BeCO3 (Pna21) | PBE | ρ_calc: 2.08 g/cm^3 | ΔE vs. competing phases: 44 meV atom⁻¹ | cohesive energy of the solid: 6.05 eV/atom
V3CsSb4As (P6/mmm) | r2SCAN | V/N: 27.0 A^3/atom
In2SrP2 (P63/mmc), gap: G0W0, wavelength: 589, thickness: 500 | r2SCAN | calculated EP at the smallest direct gap: 3.18 eV
sinoite (Si2N2O), at 6 GPa | LDA | calculated VBM–CBM gap: 5.44 eV
YKS2 (R-3m) | PET-OMat-S (machine-learned potential) | ΔEf: -1.91 eV/atom
body-centered cubic Ta, -0.75% biaxial strain in the (001) plane | PBEsol | intrinsic resistivity at 300 K: 12.2 μΩ·cm [experiment: unstrained Ta (Im-3m): resistivity 12.4 μΩ cm (bulk)]
AlCuCl4 (I-4), (100) face | HSE06, with the vacuum from r²SCAN+rVV10 | surface HSE06 ionisation potential (IP): 7.46 eV | surface HSE06 electron affinity: 2.76 eV
MnCu2Sr2O2Se2 (I4/mmm) | r2SCAN | magnetization M: 0.00 μB per atom